Nb-Pt-Zn compound Nb₂PtZn [No. 47] / r2SCAN meta-GGA / unscreened plasma frequency: 5.84 eV / root mean square (RMS) electron velocity on the Fermi surface: 5.96 ×10⁵ m/s / ρλ: 9.43 ×10⁻¹⁶ Ω m² / min. plasma freq.: 5.25 eV / maximum plasma energy ħω_p: 6.37 eV / product of bulk resistivity and mean free path (ρ0λ) along the optimal axis: 7.85 ×10⁻¹⁶ Ω m²
V-Rh-Ir-Ga compound VRhIrGa [No. 119] / r2SCAN meta-GGA / unscreened plasma frequency: 3.65 eV / root mean square (RMS) electron velocity on the Fermi surface: 3.58 ×10⁵ m/s / ρλ: 15.6 ×10⁻¹⁶ Ω m² / min. plasma freq.: 2.57 eV / maximum plasma energy ħω_p: 5.16 eV / product of bulk resistivity and mean free path (ρ0λ) along the optimal axis: 8.91 ×10⁻¹⁶ Ω m²
cerium tantalum oxide Ce₆TaO₁₂ [No. 148] / r2SCAN+U / unscreened plasma frequency: 0.21 eV / root mean square (RMS) electron velocity on the Fermi surface: 0.14 ×10⁵ m/s / ρλ: 164 ×10⁻¹⁶ Ω m² / min. plasma freq.: 0.21 eV / maximum plasma energy ħω_p: 0.22 eV / product of bulk resistivity and mean free path (ρ0λ) along the optimal axis: 156 ×10⁻¹⁶ Ω m²
La2YNi2B2N3 [I4/mmm] / r2SCAN meta-GGA / unscreened plasma frequency: 3.81 eV / root mean square (RMS) electron velocity on the Fermi surface: 3.95 ×10⁵ m/s / ρλ: 14.5 ×10⁻¹⁶ Ω m² / min. plasma freq.: 2.58 eV / maximum plasma energy ħω_p: 4.29 eV / product of bulk resistivity and mean free path (ρ0λ) along the optimal axis: 11.6 ×10⁻¹⁶ Ω m²